SnCeMg (I4/mmm, #139) by WC (remark: another spin order may be lower) -> magnetic moment 0.85 μB per formula unit
Li₂NaSb (Fm-3m, #225) by r2SCAN+rVV10 -> magnetic moment 0.00 μB per formula unit
CuY₂KS₄ (Cmcm, #63) by r2SCAN meta-GGA -> magnetic moment 0.00 μB per formula unit
CaHf15Si16 (Cm) by DFT (PBEsol) -> magnetic moment 0.00 μB per formula unit